We ran PBE on MgAgAs-type DyPdSb (remark: 4f moments left out) and found that its total magnetic moment per formula unit is 0.00 μB.

We ran OFR2 on TaMnCo4 (F-43m) and found that its total magnetic moment per formula unit is 8.11 μB.

We ran PBEsol on Ru5Ir6Co (Immm) (remark: other calculations of this phase find no net moment) and found that its total magnetic moment per formula unit is 0.51 μB.

We ran LDA on CrRuBr6 (C2/m) (remark: another spin order may be lower) and found that its total magnetic moment per formula unit is 4.41 μB.

We ran SOGGA on Ca4MnFeN4 (Cm) (remark: not the ground state) and found that its total magnetic moment per formula unit is 2.86 μB.

We ran r2SCAN on SrSi4As2 (Cmmm) and found that its total magnetic moment per formula unit is 0.00 μB.